Computed values

Formula & Space group & Method & Result & experimental value \\
\hline
Na$_{2}$Tl & #164 & r2SCAN meta-GGA & density 4.95 g/cm³; E$_{hull}$ (compound itself excluded from the hull) 33 meV per atom; cohesion energy 1.52 eV per atom; electronic density of states at the Fermi level N(E$_{F}$) 0.31 per eV per atom & - \\
Ba$_{2}$MgSi$_{2}$ & #63 & r2SCAN meta-GGA & density 3.94 g/cm³; E$_{hull}$ (compound itself excluded from the hull) 28 meV per atom; cohesion energy 3.49 eV per atom; electronic density of states at the Fermi level N(E$_{F}$) 0.14 per eV per atom & - \\
Cs$_{2}$Au$_{5}$ & #194 & r2SCAN meta-GGA & density 10.18 g/cm³; cohesion energy 2.87 eV per atom; electronic density of states at the Fermi level N(E$_{F}$) 0.252 per eV per atom & - \\
Na$_{4}$ICl$_{3}$ & #194 & DFT (PBE) & density 2.13 g/cm³; E$_{hull}$ (compound itself excluded from the hull) 55 meV per atom; cohesion energy 2.89 eV per atom & - \\
KPd$_{3}$As$_{4}$ & #191 & DFT (PBE) & density 5.09 g/cm³; E$_{hull}$ (compound itself excluded from the hull) 148 meV per atom; cohesion energy 3.23 eV per atom; electronic density of states at the Fermi level N(E$_{F}$) 0.50 per eV per atom & - \\
ZnB2S4 & P21 & r2SCAN meta-GGA & density 3.22 g/cm³; E$_{hull}$ (compound itself excluded from the hull) 97 meV per atom; cohesion energy 4.20 eV per atom & - \\
CdCrO$_{3}$ & #62 & r2SCAN+U & density 6.80 g/cm³ & - \\
ilmenite-type ZnGeO$_{3}$ & - & r2SCAN meta-GGA & density 6.26 g/cm³; E$_{hull}$ (compound itself excluded from the hull) 10 meV per atom; cohesion energy 4.53 eV per atom & - \\
K$_{2}$MoBr$_{4}$ & #123 & r2SCAN+U & density 3.31 g/cm³; E$_{hull}$ (compound itself excluded from the hull) 51 meV per atom & - \\
MgNb4Sn2Ge & I4/mcm & r2SCAN meta-GGA & density 7.95 g/cm³; cohesion energy 4.98 eV per atom; electronic density of states at the Fermi level N(E$_{F}$) 0.544 per eV per atom & - \\
SrAgSb & #194 & r2SCAN+rVV10 & density 6.27 g/cm³; E$_{hull}$ (compound itself excluded from the hull) -96 meV per atom; cohesion energy 3.51 eV per atom & - \\
LaCo$_{2}$B$_{2}$ & #139 & r2SCAN meta-GGA & density 7.01 g/cm³; E$_{hull}$ (compound itself excluded from the hull) -56 meV per atom; cohesion energy 5.59 eV per atom; electronic density of states at the Fermi level N(E$_{F}$) 0.40 per eV per atom & - \\
SnO & #185 & optB86b-vdW & density 5.60 g/cm³; E$_{hull}$ (compound itself excluded from the hull) 122 meV per atom & SnO (P4/nmm): density 6.3 g/cm³ \\
La$_{2}$PdTi$_{3}$O$_{10}$ & #119 & DFT (PBEsol) & density 5.976 g/cm³; nearest-neighbor distance averaged over all atoms 1.986 Å; lattice parameter along the a axis 3.845 Å; lattice constant c 25.85 Å; average Pd-site bond length (4 nearest neighbors) 1.980 Å & - \\
GeC$_{4}$F$_{3}$ & #1 & r2SCAN+rVV10 & density 3.22 g/cm³; E$_{hull}$ (compound itself excluded from the hull) 57 meV per atom; cohesion energy 5.87 eV per atom; electronic density of states at the Fermi level N(E$_{F}$) 0.01 per eV per atom & - \\
K$_{3}$PtH$_{5}$ & #127 & r2SCAN meta-GGA & density 3.41 g/cm³; E$_{hull}$ (compound itself excluded from the hull) 4 meV per atom; cohesion energy 2.65 eV per atom & - \\
BrCl & #63 & vdW-DF2 & density 3.02 g/cm³ & - \\
ScTeCl & #12 & r2SCAN+rVV10 & density 4.04 g/cm³; E$_{hull}$ (compound itself excluded from the hull) 54 meV per atom; cohesion energy 4.54 eV per atom & - \\
ZnHfF$_{6}$ & #12 & r2SCAN meta-GGA & density 4.86 g/cm³; E$_{hull}$ (compound itself excluded from the hull) 12 meV per atom; cohesion energy 5.15 eV per atom & - \\
LiAg$_{2}$VS$_{4}$ & #82 & r2SCAN meta-GGA & density 3.89 g/cm³; cohesion energy 3.72 eV per atom & - \\
NaLaBe$_{4}$N$_{4}$ & #125 & r2SCAN meta-GGA & density 3.80 g/cm³; cohesion energy 5.10 eV per atom & - \\
two-layer pseudowollastonite (CaSiO$_{3}$) & - & r2SCAN meta-GGA & density 2.92 g/cm³; E$_{hull}$ (compound itself excluded from the hull) 17 meV per atom; cohesion energy 6.31 eV per atom & density 2.9 g/cm³ (pseudowollastonite) \\
Nb$_{2}$ReRu$_{3}$Ge$_{2}$ & #224 & r2SCAN meta-GGA & density 11.53 g/cm³; cohesion energy 6.17 eV per atom; electronic density of states at the Fermi level N(E$_{F}$) 0.68 per eV per atom & - \\
PdCdH & #123 & r2SCAN meta-GGA & density 9.47 g/cm³; cohesion energy 2.67 eV per atom; electronic density of states at the Fermi level N(E$_{F}$) 0.19 per eV per atom & - \\